First-principles data

ScCoZn (P-62m) by r2SCAN with spin–orbit coupling → Sc orbital moment for magnetization along the c axis -0.001 μ_B
CoPd (Cmmm) by r2SCAN with spin–orbit coupling → orbital magnetic moment of cobalt with spins along the b axis 0.093 μ_B, orbital magnetic moment of cobalt with spins along the a axis 0.081 μ_B
orthorhombic CrNiPt2 (No. 47) by r2SCAN with spin–orbit coupling → Cr orbital moment for magnetization along the c axis 0.065 μ_B, orbital magnetic moment of chromium with spins along the b axis 0.037 μ_B
trigonal ScInVCl6 (No. 163) by r2SCAN with spin–orbit coupling → V orbital moment for magnetization along the c axis -0.025 μ_B, V orbital magnetic moment (spin quantization axis along [1 −1 0]) -0.024 μ_B
Fe6CoRh5 (Immm) by r2SCAN with spin–orbit coupling → orbital magnetic moment of cobalt with spins along the b axis 0.058 μ_B
FeNi2Al4 (R-3m) by r2SCAN with spin–orbit coupling → orbital magnetic moment of nickel with spins along the a axis 0.001 μ_B, mL(Ni) with the spin axis along [0.50 1 0.26] 0.002 μ_B
orthorhombic FrFe2Te3 (No. 63) by r2SCAN with spin–orbit coupling → orbital magnetic moment of iron with spins along the a axis 0.106 μ_B, Fe orbital moment for magnetization along the c axis 0.108 μ_B
VMnCo2 (P4/mmm) by r2SCAN with spin–orbit coupling → V orbital moment for magnetization along the c axis -0.024 μ_B, Co orbital moment for magnetization along the c axis 0.067 μ_B, orbital magnetic moment of vanadium with spins along the a axis -0.025 μ_B, orbital magnetic moment of cobalt with spins along the a axis 0.060 μ_B
Ba2InRuO6 (Fm-3m) by r2SCAN with spin–orbit coupling → O orbital moment for magnetization along the c axis 0.003 μ_B, orbital magnetic moment of oxygen with spins along the a axis 0.003 μ_B
monoclinic RbBaMnS4 (No. 11) by r2SCAN with spin–orbit coupling → orbital magnetic moment of manganese with spins along the b axis -0.007 μ_B
orthorhombic Y2CoC (No. 71) by r2SCAN with spin–orbit coupling → orbital magnetic moment of yttrium with spins along the a axis 0.000 μ_B, orbital magnetic moment of cobalt with spins along the a axis 0.034 μ_B, orbital magnetic moment of carbon with spins along the a axis 0.001 μ_B, orbital magnetic moment of cobalt with spins along the b axis 0.062 μ_B, orbital magnetic moment of carbon with spins along the b axis -0.002 μ_B
monoclinic V2CoGe (No. 11) by r2SCAN with spin–orbit coupling → orbital magnetic moment of cobalt with spins along the b axis 0.054 μ_B
tetragonal Sc2FeAuC (No. 123) by r2SCAN with spin–orbit coupling → Fe orbital moment for magnetization along the c axis 0.037 μ_B
rhombohedral Cu2Mn3TiS8 (No. 166) by r2SCAN with spin–orbit coupling → Cu orbital moment for magnetization along the c axis 0.013 μ_B, Ti orbital moment for magnetization along the c axis -0.005 μ_B, orbital magnetic moment of copper with spins along the a axis 0.012 μ_B, orbital magnetic moment of titanium with spins along the a axis -0.006 μ_B
tetragonal YCoRh2B (No. 123) by r2SCAN with spin–orbit coupling → Co orbital moment for magnetization along the c axis 0.073 μ_B, orbital magnetic moment of cobalt with spins along the a axis 0.027 μ_B
cubic CaNi4In (No. 216) by r2SCAN with spin–orbit coupling → orbital magnetic moment of nickel with spins along the a axis 0.016 μ_B
hexagonal Sc3Co2In3 (No. 189) by r2SCAN with spin–orbit coupling → Sc orbital magnetic moment (spin quantization axis along [210]) -0.003 μ_B, Co orbital magnetic moment (spin quantization axis along [210]) 0.062 μ_B, Sc orbital moment for magnetization along the c axis -0.002 μ_B, Co orbital moment for magnetization along the c axis 0.074 μ_B
tetragonal Y2CrZnC (No. 123) by r2SCAN with spin–orbit coupling → Zn orbital moment for magnetization along the c axis -0.002 μ_B, orbital magnetic moment of chromium with spins along the a axis -0.020 μ_B, orbital magnetic moment of zinc with spins along the a axis -0.001 μ_B
LaFe4Ga8 (I4/mmm) by r2SCAN with spin–orbit coupling → Fe orbital moment for magnetization along the c axis 0.067 μ_B, orbital magnetic moment of iron with spins along the b axis 0.055 μ_B
FeCoZn2 (P4mm) by r2SCAN with spin–orbit coupling → Co orbital moment for magnetization along the c axis 0.059 μ_B, orbital magnetic moment of cobalt with spins along the a axis 0.066 μ_B
monoclinic Ag2Cr2RhS6 (No. 12) by r2SCAN with spin–orbit coupling → mL(Cr) with the spin axis along [−0.41 0 1] -0.028 μ_B, mL(Rh) with the spin axis along [−0.41 0 1] 0.008 μ_B, orbital magnetic moment of chromium with spins along the b axis -0.023 μ_B, orbital magnetic moment of rhodium with spins along the b axis 0.002 μ_B
tetragonal TaNb2Fe (No. 139) by r2SCAN with spin–orbit coupling → Fe orbital moment for magnetization along the c axis 0.056 μ_B, orbital magnetic moment of iron with spins along the a axis 0.056 μ_B
tetragonal CaCrCuAs2 (No. 119) by r2SCAN with spin–orbit coupling → Cu orbital moment for magnetization along the c axis 0.003 μ_B, orbital magnetic moment of copper with spins along the a axis 0.002 μ_B
orthorhombic NiPd2 (No. 71) by r2SCAN with spin–orbit coupling → orbital magnetic moment of nickel with spins along the b axis 0.083 μ_B, orbital magnetic moment of palladium with spins along the b axis 0.029 μ_B, Ni orbital moment for magnetization along the c axis 0.081 μ_B, Pd orbital moment for magnetization along the c axis 0.030 μ_B